DFT results

At the DFT (r2SCAN) level, ScIr₂Zn [#123] shows a spectral position of the reflectivity minimum of 460 nm and a minimum reflectance of the dip of 44 %.
According to DFT (r2SCAN), Mg₂Ag₂Al [#71] has an intraband plasma frequency of 6.53 eV, a Fermi-surface rms average of vF of 10.5 ×10⁵ m/s, a ρλ of 12.9 ×10⁻¹⁶ Ω m², a lowest plasma frequency ωp of 5.13 eV, a largest principal value of ωp of 7.97 eV and a figure of merit ρλ along the optimal transport axis of 9.27 ×10⁻¹⁶ Ω m².
According to DFT (r2SCAN), Cr₃GaN [#115] has a shear modulus of 68 GPa and an E-modulus of 173 GPa.
At the DFT (r2SCAN) level, SrLa₂Sn₂ [#127] shows an interband ε2 at 0.5 eV of 15, an interband ε2 at 0.75 eV of 15, an interband ε2 at 1 eV of 18, an interband ε2 at 1.25 eV of 19, an interband ε2 at 1.5 eV of 19 and an interband ε2 at 2 eV of 16.
At the SevenNet-0 (machine-learned potential) level, LaReSi2 [Cmcm] shows an atomic volume of 19.7 Å3/atom.
According to DFT (r2SCAN), NaCl [#160] has an effective mass of electrons of 0.49 m_0.
At the r²SCAN+rVV10 level, PdS2 on HfSe2 shows an interlayer binding energy per unit area of 14.8 meV/Å^2, a d_interlayer of 3.26 Å and an interface dipole energy of -0.0529 eV.
At the hybrid DFT (HSE06) level, Ca₂LaYTe₄ [#10] shows a theoretical energy gap including spin-orbit interaction of 0.00 eV.